{"formula": "NbTiW4CN5", "sg": "Pm", "xc": "DFT (r2SCAN)", "mean bond length between the Ti site and its 6 nearest neighbours [Å]": 2.179}